Computed values

IrSrIO₆ in P312; r²SCAN + SOC; r2SCAN Eg w/ SOC: 1.09 eV
body-centered tetragonal Pa (110) on a trigonal Si₃N₄ (101̄0) substrate; r²SCAN+rVV10 with HSE06 band edges (remark: this method failed a lab check: a barrier's change between two metals on one substrate); φBn: 3.18 eV; φBp: 2.96 eV